DFT-PBEsol run on MgAuGa (space group P-62m) finished: conventional cell volume (Z = 3) = 157.3 Å³
GFN1-xTB (tight binding) run on In2GaN3 (space group Cm) finished: conventional cell volume (24 atoms) = 376.1 Å³, volume per atom = 15.67 Å³
DFT (r2SCAN) run on HfRh2Cu (space group P4/mmm) finished: conventional cell volume (Z = 1) = 58.31 Å³, volume per atom = 14.58 Å³
PET-OMAD-S (machine-learned potential) run on RbYAg8 (space group C2/m) finished: conventional cell volume = 430.1 Å³, number of formula units Z = 2, volume per atom = 21.51 Å³